First-principles data

r2SCAN run on TiRhAg2 in I4/mmm finished: average DOS within approximately ±0.2 eV of the Fermi level = 0.418 states/eV per atom, average v_F = 4.057 10⁵ m/s
optB88-vdW run on Pd3Ag2Sn in Cmmm finished: average DOS within approximately ±0.2 eV of the Fermi level = 0.286 states/eV per atom
r2SCAN run on dicobalt carbide in Pnnm finished: average DOS within approximately ±0.2 eV of the Fermi level = 0.899 states/eV per atom
HSE06 run on Sc₂FeGa₄Sn₂ in I4/mmm, (001) in-plane biaxial strain of -0.75% (remark: doubtful) finished: average DOS within approximately ±0.2 eV of the Fermi level = 0.195 states/eV per atom